Simulation summary

Crystal & Symmetry & Method & Cell volume V [Å³] & Number of formula units Z \\
\hline
GaSnTe2 & P4/mmm & r²SCAN & 115.8 & 1 \\